Computed values

DFT (LDA) predicts that CaAlSiN3 (P21, No. 4) (remark: doubtful: it includes the strain energy of another functional's geometry) has a formation enthalpy of -1.7 eV/atom. DFT-HSE06 gives ZnTiN2 (P3m1) a formation enthalpy of -0.9 eV/atom. r²SCAN+rVV10 gives CsHg2F7 (Cmmm, No. 65) a formation enthalpy of -1.7 eV/atom. DFT-r2SCAN predicts that Sc2OsCd (Fm-3m, No. 225) has a formation enthalpy of -0.4 eV/atom. DFT-r2SCAN predicts that YBiRuO6 (P-31c, No. 163) has a formation enthalpy of -1.8 eV/atom. DFT-r2SCAN gives RbDy(SO4)2 (Pnna, No. 52) a formation enthalpy of -2.3 eV/atom. DFT-HSE06 predicts that Ba2Rh4Ge2AsP (Amm2, No. 38) has a formation enthalpy of -1.0 eV/atom. DFT-PBEsol predicts that IrSe2 (Pnma) has a formation enthalpy of -0.4 eV/atom. DFT-r2SCAN predicts that Li3Dy2ErS6 (C2/m) has a formation enthalpy of -2.1 eV/atom. DFT-r2SCAN predicts that ZrNH (P21/m, No. 11) has a formation enthalpy of -1.2 eV/atom. mBEEF predicts that Sc2CrNi9 (P4/mmm, No. 123) (remark: doubtful: it includes the strain energy of another functional's geometry) has a formation enthalpy of -0.2 eV/atom. DFT-r2SCAN gives YNiRhIn (F-43m) a formation enthalpy of -0.5 eV/atom. MACE-MPA-0 (machine-learned potential) gives Ac4Cu4O4Se3S (I4mm, No. 107) a formation enthalpy of -2.1 eV/atom. MS0 gives CaAgSi3 (I4mm, No. 107) (remark: doubtful: it includes the strain energy of another functional's geometry) a formation enthalpy of 0.0 eV/atom. SevenNet-0 (machine-learned potential) predicts that RuCoPt2Al6 (P3m1, No. 156) has a formation enthalpy of -0.8 eV/atom. MS2 predicts that LuPd2Si2 (I4/mmm, No. 139) (remark: doubtful: it includes the strain energy of another functional's geometry) has a formation enthalpy of -0.8 eV/atom. HSEsol predicts that BaZnS2 (Pnma, No. 62) has a formation enthalpy of -1.6 eV/atom. DFT-r2SCAN predicts that Mn2Pd2Au5 (Cc, No. 9) has a formation enthalpy of -0.3 eV/atom. vdW-DF-C09 predicts that kesterite Cu2CdGeSe4 (I-4, No. 82) has a formation enthalpy of -0.2 eV/atom. HSEsol predicts that Re2Al (I4/mmm, No. 139) has a formation enthalpy of -0.3 eV/atom. r²SCAN-L gives BaHgGe (P63/mmc, No. 194) (remark: doubtful: it includes the strain energy of another functional's geometry) a formation enthalpy of -0.5 eV/atom. r²SCAN+rVV10 gives TlInGa2Cl8 (P-3, No. 147) a formation enthalpy of -1.3 eV/atom. DFT-r2SCAN predicts that Li2V6O13 (C2/m) has a formation enthalpy of -2.6 eV/atom. DFT-r2SCAN predicts that Ca3GeN (Pm-3m, No. 221) has a formation enthalpy of -0.9 eV/atom.